First-principles data

tetragonal V2K3Cl7 [I4/mmm] by r2SCAN+U+rVV10 -> V/N 25 Å^3/atom
orthorhombic PtScGe [Pnma] by r²SCAN -> L* (CIELAB colour) 71, a* coordinate in CIELAB color space 2, CIELAB b* (+ yellow, − blue) -1, CIE 1976 a,b chroma 2